Calculated properties

hybrid DFT (HSE06) gives Ag2ZnSiS4 (Pc) a unit cell volume (16 atoms) of 337.7 Å³.
DFT (r2SCAN) gives Y2SbO2 (I4/mmm) a cell volume V (Z = 2) of 196.2 Å³.
GAM gives CaAuSi (P4/nmm, no. 129) a unit cell volume of 129.9 Å³ and a number of atoms in the cell of 6.
DFT (PBE) gives cadmium chromium sulfide thiospinel a volume of the unit cell (56 atoms) of 1096 Å³.